First-principles data

Ba5PuS6 [C2/m] | r²SCAN+rVV10 | energy above the hull (EAH) 55 meV per atom | cohesive energy 5.12 eV per atom | density of states at the Fermi level 0.47 per eV per atom | bare Sommerfeld coefficient 13.3 mJ/(mol K²) | density ρ 5.06 g/cm^3 | energy of formation including the spin-orbit interaction -2.336 eV per atom
non-crystalline Se0.39Si0.32Ge0.29 | r²SCAN+rVV10 (remark: a learned potential made the glass) | phonon entropy at 300 K 3.90 k_B per atom | ZPVE 38.8 meV per atom
RuBe2 [P63/mmc] | r²SCAN | lattice vibrational entropy at 50 K 1.8 J/(mol K) | lattice vibrational entropy at 100 K 9.9 J/(mol K) | lattice vibrational entropy at 200 K 30.0 J/(mol K) | lattice vibrational entropy at 298 K 48.9 J/(mol K) | lattice vibrational entropy at 600 K 92.4 J/(mol K) | lattice vibrational entropy at 1000 K 128.4 J/(mol K)
Sc4CoSb [C2/c] | r²SCAN | energy above the hull (EAH) 54 meV per atom | cohesive energy 4.39 eV per atom | density of states at the Fermi level 0.52 per eV per atom | bare Sommerfeld coefficient 7.32 mJ/(mol K²) | density ρ 4.58 g/cm^3 | energy of formation including the spin-orbit interaction -0.497 eV per atom
CrRu3P2 [Pmc21] | r²SCAN | energy above the hull (EAH) 23 meV per atom | cohesive energy 5.38 eV per atom | density of states at the Fermi level 0.57 per eV per atom | bare Sommerfeld coefficient 8.10 mJ/(mol K²) | density ρ 8.76 g/cm^3
Nb2V3N5 [P-6m2] | PBEsol+DMFT | linear specific heat coefficient γ 2.40 mJ/(mol K²)
CoIn2 [I4/mcm] | PBEsol+DMFT | linear specific heat coefficient γ 6.963 mJ/(mol K²)
LiSbS2 [C2/c] | r²SCAN | heat capacity Cv at 50 K 33.2 J/(mol K) | heat capacity Cv at 100 K 63.6 J/(mol K) | heat capacity Cv at 200 K 86.8 J/(mol K) | heat capacity Cv at 298 K 93.6 J/(mol K) | heat capacity Cv at 600 K 98.0 J/(mol K) | heat capacity Cv at 1000 K 99.2 J/(mol K)
Co3PdNi [Cmcm] | PBEsol+DMFT | linear specific heat coefficient γ 81.70 mJ/(mol K²)
NbVN2 [Pmm2], (3+3) SL | PBEsol+DMFT | linear specific heat coefficient γ 1.912 mJ/(mol K²)
rocksalt potassium bromide (KBr) [Fm-3m] | r²SCAN+rVV10 | heat capacity Cv at 50 K 27.8 J/(mol K) | heat capacity Cv at 100 K 42.0 J/(mol K) | heat capacity Cv at 200 K 47.8 J/(mol K) | heat capacity Cv at 298 K 48.8 J/(mol K) | heat capacity Cv at 600 K 49.6 J/(mol K) | heat capacity Cv at 1000 K 49.8 J/(mol K); vs experiment: heat capacity 52.3 J/(mol K) (298 K)
Y12Ni6Zn [Im-3] | r²SCAN | energy above the hull (EAH) 16 meV per atom | cohesive energy 4.42 eV per atom | density of states at the Fermi level 1.02 per eV per atom | bare Sommerfeld coefficient 45.4 mJ/(mol K²) | density ρ 5.44 g/cm^3
MgIr2Ge [P4/mmm] | r²SCAN | energy above the hull (EAH) 62 meV per atom | cohesive energy 5.33 eV per atom | density of states at the Fermi level 0.31 per eV per atom | bare Sommerfeld coefficient 2.96 mJ/(mol K²) | density ρ 14.15 g/cm^3 | energy of formation including the spin-orbit interaction -0.338 eV per atom
Sc3Ni7P4 [C2/m] | r²SCAN | energy above the hull (EAH) 0.0 meV per atom | cohesive energy 5.14 eV per atom | density of states at the Fermi level 0.54 per eV per atom | bare Sommerfeld coefficient 17.8 mJ/(mol K²) | density ρ 6.29 g/cm^3
LiYb2Fe2N3 [C2/c] | r²SCAN | energy above the hull (EAH) 84 meV per atom | cohesive energy 4.53 eV per atom | density of states at the Fermi level 0.20 per eV per atom | bare Sommerfeld coefficient 3.76 mJ/(mol K²) | density ρ 8.19 g/cm^3 | energy of formation including the spin-orbit interaction -0.873 eV per atom
Al2Sn4O10(O2) [P-1] | r²SCAN+rVV10, harmonic | edge wavenumber ratio ν_high/ν_low for the first gap in the r2SCAN lattice vibration spectrum (1 in the absence of a gap) 1.01 | DFT-r2SCAN zero point energy 75.4 meV per atom | entropy of lattice vibrations at 298 K at the r2SCAN level 338 J/(mol K)